DFT results

compound & space group & theory & heat of formation [eV atom⁻¹] \\
\hline
AuSbSn$_{2}$ & R-3m, No. 166 & r²SCAN & -0.03 \\
Na$_{2}$Sc$_{2}$Se$_{6}$U & C2/m, No. 12 & r2SCAN+rVV10 & -1.74 \\